Computed values

Compound, Space group, Theory, Width of the energy range where the principal components of Re ε differ in sign [eV], avg. Im ε_inter for λ from 800 to 2500 nm
Y2Pd5Pt5, No. 47, r²SCAN, 0.00, 41